Simulation summary

Within r2SCAN with spin–orbit coupling, rhombohedral TeS2 (R-3m) is found to have a valence spin splitting of 0.00 meV, a valence spin splitting coefficient α of 0.00 eV Å, a conduction spin splitting of 0.00 meV and a conduction spin splitting coefficient α of 0.00 eV Å.
trigonal Ag2FeAlO4 (P-3m1) was studied in r2SCAN+U shifted to the HSE06 gap, where its calculated onset above band gap equals 0.34 eV, its onset of direct absorption at 10 per μm equals 3.28 eV, its direct absorption at 589 nm equals 0.00 per μm and its efficiency of an ideal solar cell 0.5 μm thick by direct absorption equals 6.2 %.